DFT results

With r²SCAN+rVV10, we obtain for C13H4F5N in P-1 a ΔE$_{hull}$ of 323 meV per atom, an atomization energy per atom of 5.55 eV per atom and a mass per unit volume of 1.87 g/cc.
Calculations on monoclinic TlSr$_{2}$Cl$_{5}$ in P2$_{1}$/c with r²SCAN+rVV10 yield a ΔH$_{f}$ of -2.51 eV per atom.